DFT-PBEsol gives NbPt (#166) a volume of 16.0 Å³ per atom.
r2SCAN+D3(BJ) predicts that Sb₆WO₁₂ (#148) has a highest zone-centre vibration of the computed cell of 875.5 cm⁻¹.
r2SCAN+rVV10 predicts that Ba₇Hf₄O₁₃(O₂)₂ (#14) has a shear modulus of 65 GPa and a Young's modulus of 167 GPa.
r2SCAN+U predicts that ilmenite-type nickel titanate has a mean Bader charge (Ni) of 1.37 e, a mean Bader charge (Ti) of 2.35 e and a mean Bader charge (O) of -1.24 e.
DFT-r2SCAN predicts that Hf₂ZnAl₂ (#12) has a reflectance (450 nm) of 44 %, a reflectance (550 nm) of 50 %, a reflectance (633 nm) of 51 % and a reflectance (650 nm) of 52 %.
r2SCAN+rVV10 gives Ba₃AlAs₃ (#64) a rms displacement along one axis at 298 K (Ba) of 0.115 Å, a rms displacement along one axis at 298 K (Al) of 0.102 Å and a rms displacement along one axis at 298 K (As) of 0.111 Å.
r2SCAN+rVV10 predicts that TiTa₂Se₂S₄ (#156) has a plasma frequency of 1.65 eV, a rms Fermi velocity of 2.51 ×10⁵ m/s, a resistivity times mean free path of 53.6 ×10⁻¹⁶ Ω m², a lowest plasma frequency of 0.30 eV, a highest plasma frequency of 2.00 eV and a resistivity times mean free path along best axis of 36.6 ×10⁻¹⁶ Ω m².
DFT-r2SCAN gives Ca2Rh3IrAs4 (P-4m2) a states at Fermi level with spin-orbit coupling of 0.43 per eV per atom.
DFT (LDA) gives Ga₄B₂N₄AsP (#8) (remark: doubtful) a mean electron effective mass of 0.22 electron masses.
DFT-PBEsol gives VFeCoPt (Pmmm) (remark: doubtful) a Poisson's ratio (Hill average) of 0.240, a longitudinal speed of sound in a polycrystal of 5.873 km/s, a transverse speed of sound in a polycrystal of 3.435 km/s and an elastic Debye temperature of 493.9 K.
r2SCAN+U predicts that CrRhTaO₆ (#102) has a sizes of spin moments (with spin-orbit coupling, Cr) of 2.25 μB, a sizes of spin moments (with spin-orbit coupling, Rh) of 0.34 μB and a net spin moment (with spin-orbit coupling) of 2.00 μB per formula unit.
r2SCAN+U predicts that Ag₆MgMo₁₀O₃₃ (#1) has a formation energy of -1.65 eV per atom.
DFT-r2SCAN predicts that VAg₂ (#63) (remark: not the ground state; doubtful) has a shear modulus (Hill average) of 36.85 GPa, a Young's modulus (Hill average) of 97.69 GPa, a Poisson's ratio (Hill average) of 0.326, a longitudinal speed of sound in a polycrystal of 4.023 km/s, a transverse speed of sound in a polycrystal of 2.046 km/s and an elastic Debye temperature of 266.7 K.
r2SCAN+U gives CrGeNbO₆ (#102) a mean phonon frequency (Cr) of 311 cm-1, a mean phonon frequency (Ge) of 267 cm-1, a mean phonon frequency (Nb) of 242 cm-1 and a mean phonon frequency (O) of 482 cm-1.
DFT-r2SCAN gives YbAgAuSi2 (I-4m2) a permittivity at 633 nm (ε1) of 2.2 and a permittivity at 633 nm (ε2) of 13.
DFT-r2SCAN predicts that Hf7Co2As2 (Imm2) has a mean interband ε2 from 800 to 2500 nm of 29.